DFT results

Calculations on Na2Zn(OH)4 (space group P21/c) with r²SCAN yield a harmonic vibrational heat capacity per unit volume at 298 K calculated with r2SCAN of 2.80 MJ/(m³·K).
Calculations on cotunnite-type CaF2 with r²SCAN yield a harmonic vibrational heat capacity per unit volume at 298 K calculated with r2SCAN of 2.94 MJ/(m³·K).
Calculations on Li9Zn2P2F7 (space group P4/nmm) with r²SCAN yield a harmonic vibrational heat capacity per unit volume at 298 K calculated with r2SCAN of 3.29 MJ/(m³·K).
Calculations on wolframite-type NiMoO4 with derived from harmonic phonons (r2SCAN, with PBEsol+U's Born charges) yield a harmonic vibrational heat capacity per unit volume at 298 K calculated with r2SCAN of 2.91 MJ/(m³·K).
With r²SCAN, we obtain for rhombohedral LaNiO3 a harmonic vibrational heat capacity per unit volume at 298 K calculated with r2SCAN of 3.03 MJ/(m³·K).
Calculations on Na2ZnNiO4 (space group P2/c) with r²SCAN yield a harmonic vibrational heat capacity per unit volume at 298 K calculated with r2SCAN of 3.23 MJ/(m³·K).
With derived from harmonic phonons (r2SCAN, with PBEsol's Born charges), we obtain for Li3Cu2SbO6 (space group C2/c) a harmonic vibrational heat capacity per unit volume at 298 K calculated with r2SCAN of 3.21 MJ/(m³·K).